First-principles data

Calculations on MAX-phase V<sub>2</sub>GeC with r2SCAN with the coupling to phonons yield an electronic heat capacity coefficient calculated with r2SCAN, after any correction for spin-orbit interaction of 9.50 mJ/(mol K²). Experimentally, it has a Sommerfeld coefficient of 19 mJ/(mol K²) (MAX phase, low-temperature heat capacity).
With r2SCAN+rVV10, we obtain for amorphous Ti57Nb43 oxide (remark: a learned potential made the glass) a phonon entropy S<sub>ph</sub> (T = 300 K) of 2.19 k_B per atom and an energy of zero-point motion of 73.4 meV per atom.
With r2SCAN meta-GGA, we obtain for B2 RuAl (space group Pm-3m) a Cp at 300 K of 46.0 J/(mol K), a heat capacity per unit mass at 300 K of 0.359 kJ/(kg K) and a molar electronic heat capacity C<sub>e</sub> of 1.0 J/(mol K).
Calculations on Re3Fe2Ni2 (space group Imm2) (at 15 GPa) with PBEsol+DMFT yield a linear specific heat coefficient γ of 35.000 mJ/(mol K²).
Calculations on LiZnPS<sub>4</sub> (space group I-4) with r2SCAN meta-GGA yield an isochoric heat capacity C<sub>V</sub> at T = 50 K of 35.7 J/(mol K), an isochoric heat capacity C<sub>V</sub> at T = 100 K of 75.6 J/(mol K), an isochoric heat capacity C<sub>V</sub> at T = 200 K of 126.0 J/(mol K), an isochoric heat capacity C<sub>V</sub> at T = 298 K of 147.7 J/(mol K), an isochoric heat capacity C<sub>V</sub> at T = 600 K of 166.6 J/(mol K) and an isochoric heat capacity C<sub>V</sub> at T = 1000 K of 171.5 J/(mol K).
With r2SCAN meta-GGA, we obtain for LaFe<sub>5</sub> (space group P6/mmm) an energy above hull (E<sub>hull</sub>) of 127 meV per atom, a cohesion energy of 4.42 eV atom⁻¹, a density of states at the Fermi level of 0.81 per eV per atom, a band-structure Sommerfeld coefficient γ<sub>band</sub> of 11.46 mJ/(mol K²) and a mass density of 7.25 g/cm³.
With PBEsol+DMFT, we obtain for SrRh<sub>2</sub>SiGe (space group I4mm) a linear specific heat coefficient γ of 3.525 mJ/(mol K²).
With r2SCAN+U, we obtain for CaVP<sub>4</sub>O<sub>12</sub> (space group C2/c) an isochoric heat capacity C<sub>V</sub> at T = 50 K of 45 J/(mol K), an isochoric heat capacity C<sub>V</sub> at T = 100 K of 113 J/(mol K), an isochoric heat capacity C<sub>V</sub> at T = 200 K of 218 J/(mol K), an isochoric heat capacity C<sub>V</sub> at T = 298 K of 284 J/(mol K), an isochoric heat capacity C<sub>V</sub> at T = 600 K of 380 J/(mol K) and an isochoric heat capacity C<sub>V</sub> at T = 1000 K of 419 J/(mol K).